DFT results

cubic AgIn5S8, at 300 K; r²SCAN; frequency below which phonons contribute 50% of κL: 29 cm-1; frequency below which phonons contribute 90% of κL: 106 cm-1
SrVMoO6 (P1), at 300 K; r2SCAN+U; frequency below which phonons contribute 50% of κL: 57 cm-1; frequency below which phonons contribute 90% of κL: 167 cm-1
CrSbSe4 (C2/m), at 600 K; r2SCAN+rVV10; frequency below which phonons contribute 50% of κL: 49 cm-1; frequency below which phonons contribute 90% of κL: 101 cm-1
Mg3HgSe4 (P-43m), at 300 K; r2SCAN+rVV10; frequency below which phonons contribute 50% of κL: 60 cm-1; frequency below which phonons contribute 90% of κL: 98 cm-1
Mg2Si5N8 (Cc), at 600 K; r²SCAN; frequency below which phonons contribute 50% of κL: 77 cm-1; frequency below which phonons contribute 90% of κL: 418 cm-1
Li8TaNb7O24 (R3), at 600 K; r²SCAN; frequency below which phonons contribute 50% of κL: 72 cm-1; frequency below which phonons contribute 90% of κL: 280 cm-1
Ba4Sb2O (I4mm), at 300 K; r2SCAN+rVV10; frequency below which phonons contribute 50% of κL: 31 cm-1; frequency below which phonons contribute 90% of κL: 125 cm-1
YAuO3 (P21/m), at 600 K; r²SCAN; frequency below which phonons contribute 50% of κL: 73 cm-1; frequency below which phonons contribute 90% of κL: 217 cm-1
BaCaGa4O8 (Imm2), at 600 K; r²SCAN; frequency below which phonons contribute 50% of κL: 49 cm-1; frequency below which phonons contribute 90% of κL: 244 cm-1
La2CuN2F2 (I4/mmm), at 600 K; r²SCAN; frequency below which phonons contribute 50% of κL: 73 cm-1; frequency below which phonons contribute 90% of κL: 248 cm-1
PdSnSe3 (C2/m), at 600 K; r2SCAN+rVV10; frequency below which phonons contribute 50% of κL: 50 cm-1; frequency below which phonons contribute 90% of κL: 100 cm-1
PtP2O6 (Pmna), at 300 K; r²SCAN; frequency below which phonons contribute 50% of κL: 64 cm-1; frequency below which phonons contribute 90% of κL: 170 cm-1